Calculated properties

At the vdW-DF-cx level, Heusler Co₂TiAl (Fm-3m) shows a unit cell volume of 192.5 Å³ and a number of atoms in the cell of 16.
At the r²SCAN level, V₅CuB₆ (Amm2) shows a unit cell volume of 214.1 Å³, a number of formula units Z of 2 and a volume per atom of 8.920 Å³.
According to TM, Li3Te (Pm-3m) has a unit cell volume (4 atoms) of 69.87 Å³.
According to PET-OMAD-S (machine-learned potential), Zr₃PdPt₂Zn₃In₃ (Imm2) has a unit cell volume of 420.4 Å³, a number of atoms in the cell of 24 and a volume per atom of 17.52 Å³.
According to SevenNet-0 (machine-learned potential), MgCr₅Te₃Se₅ (Cm) has a unit cell volume (28 atoms) of 633.9 Å³.
According to PET-OMAD-S (machine-learned potential), Al3Nb3N8 (R-3m) has a unit cell volume (hexagonal axes) of 453.0 Å³ and a number of atoms in the cell of 42.
According to HSE03, V₂Al₃Zn₃ (C222) (remark: doubtful) has a unit cell volume (Z = 2) of 236.6 Å³ and a volume per atom of 14.79 Å³.
At the GGA-PBE level, GaAlPSb (Pmm2) shows a unit cell volume of 100.8 Å³, a number of formula units Z of 1 and a volume per atom of 25.19 Å³.
At the SCAN+rVV10 level, CuCN (P6mm) shows a unit cell volume (3 atoms) of 43.39 Å³.
According to rVV10, AsSe2 (R-3m) (remark: doubtful: it relaxed to a cell whose proportions differ from the given one's by over 8%) has a unit cell volume (hexagonal axes, Z = 6) of 429.5 Å³.
At the HSE06 level, V₅W₄ (P-3m1) shows a unit cell volume (9 atoms) of 127.8 Å³.
According to r²SCAN, LaScSe₃ (Pnma) has a unit cell volume of 519.0 Å³ and a number of formula units Z of 4.